Computed values

Ag2HgHF6 in Pc by DFT-r2SCAN → field gradient Vzz (H) 1.72 ×10²¹ V/m², field gradient's asymmetry (H) 0.04, quadrupole coupling size (H) 0.119 MHz, highest NQR line (H) 0.090 MHz
Br6 Pb1 Sn1 Sr1 in P4$_2$nm by r2SCAN+rVV10 → field gradient Vzz (Sn) -1.83 ×10²¹ V/m², field gradient's asymmetry (Sn) 0.38
Mn1 O7 P2 in P-1 by r2SCAN+U → field gradient Vzz (Mn) -0.67 ×10²¹ V/m², field gradient's asymmetry (Mn) 0.12, quadrupole coupling size (Mn) 5.32 MHz, highest NQR line (Mn) 1.59 MHz
Bi1 Mg1 Rh2 in I4/mmm by DFT-r2SCAN → field gradient Vzz (Mg) -0.97 ×10²¹ V/m², field gradient's asymmetry (Mg) 0.00, quadrupole coupling size (Mg) 4.67 MHz, highest NQR line (Mg) 1.40 MHz, field gradient Vzz (Rh) 2.75 ×10²¹ V/m², field gradient's asymmetry (Rh) 0.00
Rb2TlGaBr4 in P2/m by r2SCAN+rVV10 → field gradient Vzz (Tl) 2.21 ×10²¹ V/m², field gradient's asymmetry (Tl) 0.57, field gradient Vzz (Ga) 0.31 ×10²¹ V/m², field gradient's asymmetry (Ga) 0.10, quadrupole coupling size (Ga) 1.30 MHz, highest NQR line (Ga) 0.650 MHz
Ta1 Ti3 W1 in C2/m by DFT-r2SCAN → field gradient Vzz (Ta) 10.0 ×10²¹ V/m², field gradient's asymmetry (Ta) 0.04, quadrupole coupling size (Ta) 769 MHz, highest NQR line (Ta) 165 MHz, field gradient Vzz (W) 7.72 ×10²¹ V/m², field gradient's asymmetry (W) 0.87
Fe1 Pd1 Pt2 in R3m by DFT-r2SCAN → field gradient Vzz (Fe) -3.22 ×10²¹ V/m², field gradient's asymmetry (Fe) 0.00, field gradient Vzz (Pd) -2.74 ×10²¹ V/m², field gradient's asymmetry (Pd) 0.00, quadrupole coupling size (Pd) 43.7 MHz, highest NQR line (Pd) 13.1 MHz
F7 Ti2 Tl1 in Cmmm by r2SCAN+U → field gradient Vzz (Tl) -6.13 ×10²¹ V/m², field gradient's asymmetry (Tl) 0.87, field gradient Vzz (Ti) 7.28 ×10²¹ V/m², field gradient's asymmetry (Ti) 0.10, quadrupole coupling size (Ti) 43.5 MHz, highest NQR line (Ti) 9.31 MHz
Ag2 Hf1 Sn1 in P4/mmm by DFT-r2SCAN → field gradient Vzz (Sn) 27.7 ×10²¹ V/m², field gradient's asymmetry (Sn) 0.00
Sc6Au5Ga in Cmmm by DFT-r2SCAN → field gradient Vzz (Ga) 1.57 ×10²¹ V/m², field gradient's asymmetry (Ga) 0.09, quadrupole coupling size (Ga) 6.48 MHz, highest NQR line (Ga) 3.24 MHz
Bi1 Cd1 F6 Tl1 in P-31c by DFT-r2SCAN → field gradient Vzz (Cd) 4.64 ×10²¹ V/m², field gradient's asymmetry (Cd) 0.00, field gradient Vzz (F) -4.86 ×10²¹ V/m², field gradient's asymmetry (F) 0.95
MgS in P42/mnm by DFT-r2SCAN → field gradient Vzz (Mg) 0.69 ×10²¹ V/m², field gradient's asymmetry (Mg) 0.10, quadrupole coupling size (Mg) 3.33 MHz, highest NQR line (Mg) 0.996 MHz, field gradient Vzz (S) -0.86 ×10²¹ V/m², field gradient's asymmetry (S) 0.17